Calculated properties

A15 Nb3Ir
functional: B3LYP
unit-cell volume: 139.8 Å³
number of atoms in the cell: 8

Li2AgSn [Fm-3m]
functional: HSE
conventional cell volume: 273.5 Å³
number of formula units Z: 4

ordered Si0.5Sn0.25Ge0.25 [Pmm2, No. 25]
functional: PET-OMat-S (machine-learned potential)
conventional cell volume: 98.79 Å³
number of atoms in the cell: 4

Mg4STe3 [Pmn21]
functional: SCAN+rVV10
unit-cell volume (16 atoms): 483.2 Å³

SrOs2B2 [Fddd, No. 70]
functional: r²SCAN
unit cell volume: 616.4 Å³
number of formula units Z: 8
volume per atom: 15.41 Å³

TaSb4 [C2/c, No. 15]
functional: HSE
volume of the conventional unit cell: 554.3 Å³
number of formula units Z: 4

Ru3PtCu2Al2 [Fmmm, No. 69]
functional: MACE-MPA-0 (machine-learned potential)
cell volume V (32 atoms): 426.8 Å³
volume per atom: 13.34 Å³

IrSn2 [Fm-3m, No. 225]
functional: GGA-PBEsol
unit cell volume: 255.7 Å³
number of atoms in the cell: 12
volume per atom: 21.30 Å³

LiMn2S4 [Fd-3m, No. 227]
functional: SevenNet-0 (machine-learned potential)
unit cell volume: 957.0 Å³
number of atoms in the cell: 56

B2 NiAl [Pm-3m, No. 221]
functional: optB88-vdW
cell volume V: 24.09 Å³
number of atoms in the cell: 2

Ni7CuN2 [P4/mmm, No. 123]
functional: GGA-PBEsol
unit cell volume (10 atoms): 99.85 Å³

K2PdAs2 [Cmcm, No. 63]
functional: GGA-PBE
volume of the unit cell (20 atoms): 583.2 Å³

CrCu5 [Cmmm, No. 65]
functional: HSE
remark: not the ground state
volume of the unit cell (12 atoms): 153.5 Å³

Ca2MgRu2 [Immm]
functional: PET-OMat-S (machine-learned potential)
conventional cell volume: 221.1 Å³
number of atoms in the cell: 10

ScSCl [Pmmn, No. 59]
functional: r2SCAN+D3(BJ)
conventional cell volume: 137.4 Å³
number of formula units Z: 2

Y2Sc2AlN5 [R3m, No. 160]
functional: r²SCAN
volume of the unit cell (hexagonal axes): 361.3 Å³
number of atoms in the cell: 30

Au3Bi3In2 [Pmmm, No. 47]
functional: HSE
volume of the unit cell (8 atoms): 195.2 Å³

Nb3Cu2Bi2 [P4/mmm, No. 123]
functional: r²SCAN
volume of the conventional unit cell (7 atoms): 148.1 Å³

AgIn3 [P-6m2]
functional: DFT-LDA
unit cell volume (Z = 1): 86.78 Å³

W2OF8 [C2/m]
functional: r2SCAN+rVV10
unit-cell volume (Z = 2): 333.1 Å³
volume per atom: 15.14 Å³

Co2PtPdSi2 [P4mm, No. 99]
functional: GGA-PBEsol
unit-cell volume: 74.39 Å³
number of atoms in the cell: 6

CsLiHgF6 [P312, No. 149]
functional: r²SCAN
cell volume V: 167.4 Å³
number of atoms in the cell: 9

YSc2InN4 [P2/m, No. 10]
functional: GGA-PBEsol
cell volume (8 atoms): 98.58 Å³

CaNiAl9 [P63/mmc, No. 194]
functional: r²SCAN
unit cell volume (Z = 2): 386.8 Å³

SnGe2Si9 [Cm]
functional: GFN1-xTB (tight binding)
unit cell volume: 551.4 Å³
number of formula units Z: 2
volume per atom: 22.97 Å³

AlSi6C6NH [P-3m1, No. 164]
functional: r2SCAN+rVV10
unit cell volume (Z = 2): 308.4 Å³

GeS2 [P42/nmc, No. 137]
functional: PET-MAD-S 1.6+D3(BJ) (machine-learned potential)
unit cell volume (6 atoms): 134.2 Å³

ThZr2S6 [P31m, No. 157]
functional: r2SCAN+rVV10
unit cell volume (9 atoms): 224.5 Å³
volume per atom: 24.94 Å³

ZrIr2Pt [P4/mmm]
functional: PET-OMat-S (machine-learned potential)
volume of the conventional unit cell: 63.73 Å³
number of atoms in the cell: 4
volume per atom: 15.93 Å³

ScPdAs [F-43m, No. 216]
functional: PET-OMAD-S (machine-learned potential)
cell volume V (12 atoms): 222.4 Å³
volume per atom: 18.54 Å³

Fe7Ni2 [P-3m1, No. 164]
functional: r²SCAN
unit cell volume: 104.5 Å³
number of atoms in the cell: 9
volume per atom: 11.61 Å³

MnFe2Co3 [P4/mmm, No. 123]
functional: r²SCAN
volume of the unit cell: 69.06 Å³
number of atoms in the cell: 6